Q: What does r2SCAN+rVV10 give for MgGeSb2 in I-42d?
A: The total magnetic moment is 0.00 μB/formula unit.

Task: estimate the r2SCAN result for tetragonal Ba11 Ir4 O24 in I41/a (remark: the magnetic order is undecided).
Answer: total magnetic moment 2.01 μB/formula unit

Task: estimate the r2SCAN0 result for monoclinic SrP2O6 (strontium metaphosphate) in P21/c.
Answer: total magnetic moment 0.00 μB/formula unit

Q: What does HSE06+D3 give for monoclinic Cl6 Cu1 K2 Ni1 in P21/c?
A: The total magnetic moment is 0.00 μB/formula unit.

Task: estimate the r2SCAN result for trigonal As2 Cd2 Sr1 in P-3m1.
Answer: total magnetic moment 0.00 μB/formula unit

Q: What does r2SCAN give for Sb2O3 in Cmcm?
A: The total magnetic moment is 0.00 μB/formula unit.

Q: What does r2SCAN give for tetragonal Mg1 Ni2 Zn1 in I4/mmm?
A: The total magnetic moment is 0.00 μB/formula unit.

Task: estimate the r2SCAN+rVV10 result for hexagonal Na1 Te2 Tl1 in P63/mmc.
Answer: total magnetic moment 0.00 μB/formula unit

Task: estimate the r2SCAN result for tetragonal Ca2 O1 Pb2 Sc2 in I4/mmm.
Answer: total magnetic moment 0.00 μB/formula unit

Task: estimate the vdW-DF-C09 result for NaLiMnIBr3 in P1 (remark: another spin order may be lower).
Answer: total magnetic moment 5.00 μB/formula unit

Task: estimate the r2SCAN result for cubic Os4 Zr5 in I-43m.
Answer: total magnetic moment 0.00 μB/formula unit

Task: estimate the r2SCAN result for tetragonal B2 C1 S1 in I-42d.
Answer: total magnetic moment 0.00 μB/formula unit

Task: estimate the revPBE result for tetragonal B2 Co1 Fe1 in I-4m2.
Answer: total magnetic moment 1.55 μB/formula unit

Task: estimate the r2SCAN+rVV10 result for triclinic Al1 In1 N2 in P1.
Answer: total magnetic moment 0.00 μB/formula unit

Task: estimate the r2SCAN+rVV10 result for tetragonal EuOBr (europium oxybromide) in P4/nmm.
Answer: total magnetic moment 6.0 μB/formula unit

Q: What does optB86b-vdW give for rhombohedral ScOI (scandium oxyiodide) in R-3m?
A: The total magnetic moment is 0.00 μB/formula unit.